According to PBEsol, intermetallic AuIn3 (P42/mnm) has a volume of the conventional unit cell of 416.4 Å³ and a number of formula units Z of 4.

According to r2SCAN, Pt3PdNi4 (Pmm2) has a volume of the conventional unit cell (8 atoms) of 105.0 Å³.